Y4TiN4 (R-3m), (10-17) surface by DFT-r2SCAN => surface energy 0.99 J/m^2
AlIn₄As₂Sb₃ (Imm2, #44), (100) surface, 6.6 Å thick film by DFT (LDA) (remark: doubtful: it includes the strain energy of another functional's geometry) => surface energy 0.64 J/m^2
CdCl2-type nickel(II) iodide, (0001) surface, outermost layer I, subsurface Ni by r²SCAN+U+rVV10 => surface energy 0.13 J/m^2
Nb₂B₃ (Cmcm, #63), (131) surface, outermost layer B, subsurface B and Nb by DFT-r2SCAN => surface energy 2.56 J/m^2
PtNp (Cmcm, #63), (010) surface, 10.3 Å thick film by PET-OMat-S (machine-learned potential) => surface energy 0.87 J/m^2
Ru₃ReSi₄ (Im3̄m, #229), (100) surface by DFT-r2SCAN => surface energy 2.12 J/m^2
silver metaborate (AgBO₂) (Cc, #9), (100) surface by DFT-r2SCAN => surface energy 0.41 J/m^2
SnAu₂Ag₃ (Fddd, #70), (111) surface by DFT-r2SCAN => surface energy 0.79 J/m^2
BaB₃C₂N (Pmma, #51), (011) surface by DFT-r2SCAN => surface energy 0.75 J/m^2
Chevrel-phase Mo₃Te₄, (112̄0) surface, outermost layer Te, subsurface Te by DFT-r2SCAN => surface energy 0.38 J/m^2
PdK₂C₂ (P3̄m1, #164), (101̄0) surface by DFT-r2SCAN => surface energy 0.27 J/m^2
Cd5SSeTe3 (Cm), (010) surface, 4.4 Å film by PET-OMat-S (machine-learned potential) => surface energy 0.17 J/m^2
Mn₈Ca₅Sr₃O₂₄ (Pm, #6), (141) surface by DFT-r2SCAN => surface energy 1.29 J/m^2
InZnAgSe₃ (Cm, #8), (010) surface, outermost layer InZnAgSe3, subsurface InZnAgSe3 by r²SCAN+rVV10 => surface energy 0.46 J/m^2
MoRh2 (Pnma), (210) surface by DFT-r2SCAN => surface energy 2.79 J/m^2
wurtzite-stannite ZnAg₂SiS₄, (010) surface, 13.8 Å thick film by PET-OMat-S (machine-learned potential) => surface energy 0.16 J/m^2
SnY₅Se₄ (I4/m, #87), (100) surface, 9.2 Å thick film by SevenNet-0 (machine-learned potential) => surface energy 0.65 J/m^2
Co₃W₃N (Fd3̄m, #227), (110) surface by DFT-r2SCAN => surface energy 2.95 J/m^2
SnSi₄C₂Ge₃ (Imm2, #44), (100) surface, 5.2 Å thick film by GAM (remark: doubtful: it includes the strain energy of another functional's geometry) => surface energy 0.64 J/m^2
Ir₂SrP₂ (P3₂21, #154), (101̄1) surface by DFT-r2SCAN => surface energy 1.39 J/m^2
RhScTe (F4̄3m, #216), (110) surface by r²SCAN+rVV10 => surface energy 1.30 J/m^2
MgAg3Al (P21/c), (010) surface by DFT-r2SCAN => surface energy 0.88 J/m^2
L21 SnTiNi₂, (111) surface, outermost layer half a layer of Sn, subsurface Ni by DFT-r2SCAN => surface energy 1.79 J/m^2
K7NaNb8O16F16 (Pm), (100) surface by DFT-r2SCAN => surface energy 0.27 J/m^2